Q: What does DFT-HSE06 give for BaPoO3 (#127)?
A: The calculated density is 7.77 g cm⁻³ and the ΔE vs. competing phases is 18 meV/atom.

Task: estimate the DFT-PBEsol result for BaAlGa (P-6m2).
Answer: calculated density 4.495 g cm⁻³, mean distance to the closest neighbouring atom 2.908 Å, cell length a 4.433 Å, c-axis lattice parameter 5.080 Å and mean bond length between the Ga site and its 3 nearest neighbours 2.559 Å

Q: What does r²SCAN+U give for LiV2F6 (#149)?
A: The calculated density is 3.75 g cm⁻³ and the ΔE vs. competing phases is 12 meV/atom.

Q: What does r²SCAN+rVV10 give for PbGe2Se3 (#9)?
A: The calculated density is 6.35 g cm⁻³ and the cohesive energy is 3.57 eV per atom.

Q: What does DFT-r2SCAN give for BaIr2O6 (#162)?
A: The calculated density is 7.55 g cm⁻³, the cohesive energy is 5.11 eV per atom and the density of states at the Fermi energy is 0.103 per eV per atom.

Q: What does DFT-r2SCAN give for CaPbF4 (#141)?
A: The calculated density is 5.84 g cm⁻³ and the cohesive energy is 4.78 eV per atom.

Q: What does DFT (LDA) give for cubic double perovskite Sr2GaSbO6?
A: The calculated density is 6.50 g cm⁻³.
Measurements on Sr2GaSbO6 (tetragonal, I4/m) find a density of 6.22 g/cm³.

Q: What does DFT-r2SCAN give for orthorhombic SnWO4?
A: The calculated density is 7.36 g cm⁻³, the ΔE vs. competing phases is 1 meV/atom and the cohesive energy is 5.79 eV per atom.

Task: estimate the DFT-r2SCAN result for LiYb2F5 (#88).
Answer: calculated density 7.81 g cm⁻³, ΔE vs. competing phases 168 meV/atom and cohesive energy 4.88 eV per atom

Q: What does DFT-r2SCAN give for HfPdZn (P-62m)?
A: The calculated density is 11.51 g cm⁻³, the cohesive energy is 4.54 eV per atom and the density of states at the Fermi energy is 0.54 per eV per atom.

Task: estimate the r²SCAN+U result for TlMnF4 (C2/c).
Answer: calculated density 6.14 g cm⁻³ and ΔE vs. competing phases -31 meV/atom

Q: What does r²SCAN+rVV10 give for RbB3O5 (#19)?
A: The calculated density is 3.05 g cm⁻³, the ΔE vs. competing phases is -4 meV/atom and the cohesive energy is 6.39 eV per atom.

Q: What does DFT-r2SCAN give for Rb8LaFe (#69)?
A: The calculated density is 2.00 g cm⁻³, the ΔE vs. competing phases is 105 meV/atom, the cohesive energy is 1.35 eV per atom and the density of states at the Fermi energy is 0.75 per eV per atom.

Q: What does r²SCAN+U give for monoclinic β-MoO3 (NM calculation)?
A: The calculated density is 4.54 g cm⁻³.
Experimentally, MoO3 (orthorhombic, Pnma) has a density of 4.692 g/cm³.

Task: estimate the r²SCAN+rVV10 result for Hg2I2ClF (#8).
Answer: calculated density 6.36 g cm⁻³, ΔE vs. competing phases 59 meV/atom and cohesive energy 1.83 eV per atom

Q: What does r²SCAN+U give for KFePdF6 (#47)?
A: The calculated density is 3.88 g cm⁻³ and the ΔE vs. competing phases is 38 meV/atom.